rhombohedral K3Y3USe8 in R-3m; r²SCAN+rVV10; net moment 0.00 μB per atom
trigonal Ba3Hf2TiO9 in P-3m1, temperature: 600 K; r2SCAN meta-GGA; median free path (heat carriers) 6.3 nm; median speed (heat carriers) 2.7 km/s; median lifetime (heat carriers) 2.9 ps
monoclinic EuPS3 in P2_1/c, temperature: 600 K; r2SCAN meta-GGA; lattice thermal conductivity (a) 0.78 W/(m K); lattice thermal conductivity (b) 0.89 W/(m K); lattice thermal conductivity (c) 0.91 W/(m K)
orthorhombic LaSn4 in Imma; r2SCAN meta-GGA; interband ε2 (0.5 eV) 156; interband ε2 (0.75 eV) 97; interband ε2 (1 eV) 68; interband ε2 (1.25 eV) 47; interband ε2 (1.5 eV) 34; interband ε2 (2 eV) 22
cubic Ru3Al in Fm-3m; AM05; net moment 0.32 μB per atom
tetragonal Sc5Ir4Si10 in P4/mbm, (100) slab, top layer a half-occupied layer of ScSi2, then Ir; r2SCAN meta-GGA; outer atoms move out from slab middle (Si) -0.06 Å; outer atoms move out from slab middle (Sc) -0.26 Å
monoclinic Ba12AgAu5 in C2/m; r²SCAN+rVV10; energy above hull 28 meV/atom; cohesive energy 3.16 eV/atom; density 5.22 g/cm³; formation energy with spin-orbit coupling -0.434 eV/atom
monoclinic Nb2Mn3Ga in C2; r2SCAN meta-GGA; electrons per atom (filled shells, Nb 4d) 4.4; band centre from the Fermi level (filled shells, Nb 4d) -1.78 eV; electrons per atom (filled shells, Mn 3d) 5.6; band centre from the Fermi level (filled shells, Mn 3d) -2.76 eV; electrons per atom (filled shells, Ga 4s) 1.2; band centre from the Fermi level (filled shells, Ga 4s) -7.40 eV
film of hexagonal Tl(10-10) on TaN(10-10) [P-6m2]; r²SCAN+rVV10; work of separation 1.00 J/m²; shortest distance across 2.50 Å; contact potential -1.81 eV
monoclinic Cd4Se2STe in Pm; revTPSS; energy of formation -0.49 eV per atom
wurtz-stannite AgCd2GaSe4 in Pmn2_1, (110) slab, top layer Ag, then Se, from the bulk band edges; r²SCAN+rVV10; surface ionization energy 5.78 eV
monoclinic RhSnS in P2_1/c, conduction electrons; r²SCAN + spin-orbit coupling (remark: The undoped crystal's own electrons and holes change the coefficient by 10 μV/K or more up to 10¹⁹ per cm³ at 300 K, up to 10²⁰ at 600 K and up to 10²¹ at 900 K, and the second set's often at heavier doping and lower temperature too. Those values, of which some even have their sign reversed, hang on the gap, and on giving electrons and holes the same relaxation time. r2SCAN usually makes a gap too narrow. HSE06 gives these bands a gap of 0.53 eV); highest power factor over relaxation time (with a coefficient of at least 100 microvolt per K, 300 K) 14 ×10¹⁰ W/(m K² s)
monoclinic Ag3Bi2SnTe6 in C2/m; r²SCAN+rVV10; field gradient Vzz (Bi) -1.70 ×10²¹ V/m²; field gradient's asymmetry (Bi) 0.22; quadrupole coupling size (Bi) 17.3 MHz; highest NQR line (Bi) 2.88 MHz; field gradient Vzz (Sn) 0.85 ×10²¹ V/m²; field gradient's asymmetry (Sn) 0.58
monoclinic Ti3W in P2_1/m; r2SCAN meta-GGA; field gradient Vzz (W) 11.6 ×10²¹ V/m²; field gradient's asymmetry (W) 0.35
monoclinic Tl2UCl6 in C2/m; r²SCAN+U; site moments (U) 1.88 μB
triclinic LiCuZnIn2Te5 in P1, reaction: uptake_O2; the RPA on a reaction (on r²SCAN's orbitals); energy given off on taking up O2 by the RPA 5.02 eV per molecule
cubic KRa2IO6 in Fm-3m; r²SCAN shifted to the HSE06 gap; onset of direct absorption at 10 per μm 6.18 eV; direct absorption at 589 nm 0.00 per μm; efficiency of an ideal solar cell 0.5 μm thick by direct absorption 0.0 %
monoclinic Sr4Ga(CN2)N3 in P2_1/c; r2SCAN meta-GGA; gap slope with pressure 81.3 meV/GPa; calculated gap slope with log volume -4.90 eV; calculated least direct gap slope with log volume -4.88 eV; hydrostatic bulk modulus 60.2 GPa
monoclinic W11O4N16 in Cm; HSE06 hybrid DFT; volume 10.3 Å³ per atom
monoclinic zirconium(IV) oxide, Cl incorporated on the O sublattice adjacent to Al incorporated on the Zr sublattice; HSE06 hybrid DFT; transition level above valence band (0/-1) 5.08 eV; transition level below conduction band (0/-1) 0.13 eV
tetragonal U2Fe2Sn in P4/mbm, (100) slab, 3.6 Å thick layer; MACE-MPA-0 (machine-learned potential); surface energy 1.52 J/m²
MgHgZnS3 in Imm2; r²SCAN+D3(BJ)-ATM; static permittivity 11.5
gallium(III) antimonide, Sb-site vacancy adjacent to Zn incorporated on the Ga sublattice; r2SCAN meta-GGA (remark: v_Sb can rearrange into a lower defect); binding energy (positive if they attract) (Zn_Ga(-1) + v_Sb(+1) → Zn_Ga–v_Sb(0)) 0.57 eV
monoclinic Ba2NiMnClF7 in P2_1/m; r²SCAN+U; other spins edge below the valence band top 1.59 eV; other spins edge above the conduction band bottom 1.19 eV
tetragonal Mg2CdZnO4 in I-42m, Li incorporated on the Mg sublattice; HSE06 hybrid DFT (remark: further charges may be stable); transition level above valence band (+1/0) 0.46 eV; transition level below conduction band (+1/0) 2.53 eV; transition level above valence band (0/-1) 0.67 eV; transition level below conduction band (0/-1) 2.32 eV
LuZnSn2 in P4/nmm; DFT (PBEsol); energy of formation -0.43 eV per atom
orthorhombic InGa3Sn2 in Cmmm; r2SCAN meta-GGA; volume 22.6 Å³ per atom
monoclinic C12H12Cl2N2Zn in P2_1/m; r²SCAN+rVV10; quadrupole coupling size (Zn) 13.1 MHz; highest NQR line (Zn) 3.76 MHz
tetragonal LaNiRhSbAs in P4/nmm; r2SCAN meta-GGA; quadrupole coupling size (Sb) 4.99 MHz; highest NQR line (Sb) 1.50 MHz; field gradient Vzz (As) -8.87 ×10²¹ V/m²; field gradient's asymmetry (As) 0.00; quadrupole coupling size (As) 66.7 MHz; highest NQR line (As) 33.4 MHz
alpha-aluminum(III) oxide, Ca incorporated on the Al sublattice adjacent to Ca incorporated on the Al sublattice; PBE0 (remark: the host may rearrange around Ca_Al–Ca_Al(+2); the host may rearrange around Ca_Al–Ca_Al(+1)); transition level above valence band (+2/+1) 0.67 eV
orthorhombic Sr3Ag4Sn4 in Immm; r2SCAN meta-GGA; electrons per atom (filled shells, Ag 4d) 9.8; band centre from the Fermi level (filled shells, Ag 4d) -4.69 eV; electrons per atom (filled shells, Sn 5s) 1.6; band centre from the Fermi level (filled shells, Sn 5s) -7.10 eV; electrons per atom (filled shells, Sn 5p) 3.5; band centre from the Fermi level (filled shells, Sn 5p) -1.79 eV
hexagonal Hf5ZnSb3 in P6_3/mcm; r2SCAN meta-GGA; states at the Fermi level per eV per atom of its element (Hf 5d) 0.57; states at the Fermi level per eV per atom of its element (Zn 3d) 0.015; states at the Fermi level per eV per atom of its element (Sb 5s) 0.018; states at the Fermi level per eV per atom of its element (Sb 5p) 0.080